According to MS2, WMo3S2Te6 in Imm2, No. 44 (+1.5% biaxial strain parallel to (010)) has a hole mass (harmonic mean over directions) of 1.268 m_e.
According to r²SCAN, Sc3Ag2Zn in P4/mmm, No. 123 has a resistivity times mean free path along worst axis of 12.1 ×10⁻¹⁶ Ω m².
According to r2SCAN+rVV10, C6H8Cl4N4Pd in P2_1/c, No. 14 has a gap slope with pressure of -21.3 meV/GPa, a calculated gap slope with log volume of 0.41 eV, a calculated least direct gap slope with log volume of 0.36 eV and a hydrostatic bulk modulus of 19.0 GPa.
According to HSE06, Na2Pa2PuSe6 in C2/m, No. 12 has a calculated band gap of 0.34 eV.
According to r²SCAN, Y2Fe3Al14 in P63/mmc has a mean Bader charge (Y) of 1.54 e, a mean Bader charge (Fe) of -4.30 e and a mean Bader charge (Al) of 0.70 e.
According to LDA, Ag3NiCu2Sn2 in Amm2 has a volume of 15.3 Å³/atom.
At the HSE06 level, KLi3U4S12 in Im-3, No. 204 shows a calculated least direct gap of 2.24 eV.
At the r2SCAN+rVV10 shifted to the HSE06 gap level, Cs2PaNp2S6 in C2/m shows a calculated onset above band gap of 0.04 eV, an onset of direct absorption at 10 per μm of 2.61 eV, a direct absorption at 589 nm of 4.1 per μm and an efficiency of an ideal solar cell 0.5 μm thick by direct absorption of 22.9 %.
At the r2SCAN+rVV10 level, Cs2Ag2ThS4 in C2/m, No. 12 shows a volume of 27.6 Å³/atom.
At the rev-vdW-DF2 level, MgTaRh2(110) surface in P4/mmm, No. 123 (8.6 Å thick layer) shows a density of states within about 0.2 eV of the Fermi level of 0.598 states/eV per atom.
According to r²SCAN, VFe14Ga in Cmmm has a resistivity times mean free path along worst axis of 17.9 ×10⁻¹⁶ Ω m² and a spin polarisation of current of 53 %.
According to r2SCAN+U, Li2Cr2B4O9(OH)3 in P1, No. 1 has a shear modulus of 100 GPa and a Young's modulus of 239 GPa.
At the r2SCAN+rVV10 level, C2H3KN4O4 in P21/c shows a gap slope with pressure of -65.3 meV/GPa, a calculated gap slope with log volume of 1.48 eV, a calculated least direct gap slope with log volume of 1.29 eV and a hydrostatic bulk modulus of 22.6 GPa.
According to r2SCAN+rVV10, TlCuThSe3 in Cmcm, No. 63 has a shear modulus of 16.2 GPa, a Young's modulus of 42.5 GPa, a Poisson ratio of 0.31, a density of 7.57 g/cm³, a hydrostatic bulk modulus of 35.4 GPa and a universal anisotropy index of 5.2.
According to r²SCAN, BaRhIn4 in Pmma, No. 51 has a states at the Fermi level per eV per atom of its element (Ba 5d) of 0.28, a states at the Fermi level per eV per atom of its element (Rh 4d) of 0.27, a states at the Fermi level per eV per atom of its element (In 5s) of 0.036 and a states at the Fermi level per eV per atom of its element (In 5p) of 0.25.
At the vdW-DF-cx level, D03 trimanganese silicide shows a spin moment of Mn of 2.02 μB. When it is measured, the ordered moment is 2 μB (Heusler type, for Mn, Mn I site, approximate).
At the r²SCAN level, Sr2PtGa2 in C2/m, No. 12 shows a mean Bader charge (Sr) of 1.35 e, a mean Bader charge (Pt) of -1.55 e and a mean Bader charge (Ga) of -0.57 e.
According to r2SCAN+U+rVV10, CsTlMnCl4 in P2_1/m, No. 11 has a mean spins with what they induce (Mn) of 5 μB.
According to r²SCAN, BaLaMgRuO6(110) surface in Cm, No. 8 (remark: may be polar) has a surface energy of 1.28 J/m2.
According to r²SCAN, CaYbAgSi3 in Fmmm has an electrons per atom (filled shells, Si 3p) of 3.2 and a band centre from the Fermi level (filled shells, Si 3p) of -3.38 eV.
At the r²SCAN level, Cs2Sc2Sb2O7 in P-3m1 shows an electron density of states mass of 1.4 m_e, an effective density of conduction states at 300 K of 4.1e+19 per cm³, a distance to the next conduction band of 0.85 eV, a hole mass of 6.5 m_e, a hole density of states mass of 6.4 m_e and an effective density of valence states at 300 K of 4.1e+20 per cm³.
According to SevenNet-0 (machine-learned potential), Al7P2As3Bi2 in R3m, No. 160 (+1.6% (0001) biaxial strain, out-of-plane dimension fixed) has an energy relative to the unstrained cell of 4.953 meV/atom and a mean in-plane stress, positive in tension of 1.930 GPa.
According to r²SCAN, Sc3FeGa3Sn2 in P-62m, No. 189 has an elastic constant (C11) of 129 GPa, an elastic constant (C12) of 55.8 GPa, an elastic constant (C13) of 47.4 GPa, an elastic constant (C33) of 165 GPa and an elastic constant (C44) of 63.7 GPa.
According to r2SCAN with HSE06 band edges, interstitial O in CuNbO3 in P21/c (in the growth that favours it most) (remark: further charges may be stable) has a formation energy with Fermi level at valence band top (charge 0) of 1.96 eV, a formation energy with Fermi level at valence band top (charge -1) of 2.70 eV and a formation energy with Fermi level at valence band top (charge -2) of 3.83 eV.